CsCl-type NaH was studied in r²SCAN, where its cell volume equals 25.22 Å³, its number of atoms in the cell equals 2 and its volume per atom equals 12.61 Å³. Within r2SCAN+U, orthorhombic BeCr₃O₆ (space group Pmn2₁) is found to have a unit-cell volume of 186.2 Å³ and a number of atoms in the cell of 20. NaCl-type GdBi was studied in r²SCAN, where its volume of the conventional unit cell equals 259.9 Å³, its number of atoms in the cell equals 8 and its volume per atom equals 32.49 Å³. monoclinic ScI₃Cl₂ (space group C2/m) was studied in r2SCAN+rVV10, where its volume of the unit cell equals 391.4 Å³ and its number of atoms in the cell equals 12.